DFT results

Calculations on Rb2MgI4 [I4/mmm] with r2SCAN+D3(BJ)-ATM yield a heat of formation of -1.7 eV per atom.
Calculations on RhPt3In [Cmcm] with DFT-r2SCAN yield a heat of formation of -0.3 eV per atom.
With DFT-r2SCAN, we obtain for Sc₅PTe₄ [R-3m] a heat of formation of -1.4 eV per atom.
With DFT (LDA), we obtain for Mg₃S₂Te [P6₃mc] (remark: doubtful: it includes the strain energy of another functional's geometry) a heat of formation of -1.2 eV per atom.